First-principles data

Hf3CuAu2Zn3 (P-62m, no. 189) by r2SCAN => interband contribution to ε_2 at 0.5 eV 47, interband contribution to ε_2 at 0.75 eV 31, interband contribution to ε_2 at 1 eV 23, interband contribution to ε_2 at 1.25 eV 35, interband contribution to ε_2 at 1.5 eV 31, interband contribution to ε_2 at 2 eV 25
Ga4Si (P2/c) by r2SCAN => mass density 5.20 g/cm3, energy relative to competing phases 22 meV/atom, cohesion energy 3.18 eV/atom, total DOS at the Fermi energy 0.15 per eV per atom
P4/nmm PrOCl(001) on P-4m2 Ga2AsP(100) [zincblende (110)] by r2SCAN+rVV10 with HSE06 band edges (remark: 4f levels left out) => VBM of PrOCl relative to Ga2AsP -2.60 eV, CBM of PrOCl relative to Ga2AsP 1.53 eV
Hf3Rh4Zn (R-3m) by r2SCAN => enthalpy of formation -0.9 eV/atom
Sc6Ge2SbSe3 (C2/m, no. 12) by r2SCAN => average QTAIM atomic volume of Sc 11.6 Å3, average QTAIM atomic volume of Ge 31.2 Å3, average QTAIM atomic volume of Sb 35.2 Å3, average QTAIM atomic volume of Se 30.7 Å3
a-Co28Fe58Zr14 by r2SCAN (remark: a learned potential made the glass; some cells are partly ordered) => harmonic c_V at 100 K 0.231 J/g·K, harmonic c_V at 150 K 0.306 J/g·K, harmonic c_V at 200 K 0.344 J/g·K, harmonic c_V at 250 K 0.364 J/g·K, harmonic c_V at room temperature 0.375 J/g·K, harmonic c_V at 400 K 0.388 J/g·K
AgCd2GaS4 (I-42m, no. 121) by r2SCAN => elastic tensor component C11 80.3 GPa, elastic tensor component C12 56.8 GPa, elastic tensor component C13 56.6 GPa, elastic tensor component C33 74.7 GPa, elastic tensor component C44 26.3 GPa, elastic tensor component C66 28.4 GPa
TeO3 (R-3c), -0.8% uniaxial strain along [0001] by SG4 => hole conductivity effective mass (directional harmonic mean) 2.667 mₑ, strain energy 0.447 meV/atom, uniaxial stress σ (positive in tension) -1.480 GPa
AgMg2GaTe4 (I-42m, no. 121), silicon substitutional on gallium by r2SCAN+rVV10 with HSE06 band edges => (+1/0) level relative to the valence band maximum 1.58 eV, (+1/0) level's depth below the conduction band minimum 0.60 eV, (0/-1) level relative to the valence band maximum 1.72 eV, (0/-1) level's depth below the conduction band minimum 0.46 eV
PdAu7In4 (P-1, no. 2) by r2SCAN => indium 5p occupation number per atom 2.1, indium 5p band centre (filled states only, Fermi level at zero) -3.85 eV
Mg2Ga2SeS4 (P-3m1, no. 164), selenium monovacancy, in the growth that favours it most by r2SCAN+rVV10 with HSE06 band edges (remark: further charges may be stable) => defect formation enthalpy with the Fermi energy at midgap 1.03 eV
Sc2MgZn (P4/mmm, no. 123) by AM05 => density of states within about 0.2 eV of the Fermi energy 1.017 states/eV per atom
U2SeS (R-3m) by r2SCAN => density of states at the Fermi level with spin-orbit coupling 0.56 per eV per atom
Ge7Si9 (Pm, no. 6) by r2SCAN => one-dimensional rms displacement of Ge atoms at 298 K 0.081 angstrom, one-dimensional rms displacement of Si atoms at 298 K 0.080 angstrom
C16H26Cl2N2O16 (P-1, no. 2) by r2SCAN+rVV10 => nearest-neighbour bond length d(H–O) 0.97 angstrom, nearest-neighbour bond length d(H–N) 1.06 angstrom, nearest-neighbour bond length d(C–H) 1.08 angstrom, nearest-neighbour bond length d(C–O) 1.26 angstrom, nearest-neighbour bond length d(O–Cl) 1.44 angstrom
cubic Heusler Ni2MnGa by r2SCAN => nickel 3d occupation number per atom 8.9, nickel 3d band centre (filled states only, Fermi level at zero) -2.41 eV, manganese 3d occupation number per atom 5.6, manganese 3d band centre (filled states only, Fermi level at zero) -3.01 eV, gallium 4s occupation number per atom 1.3, gallium 4s band centre (filled states only, Fermi level at zero) -7.84 eV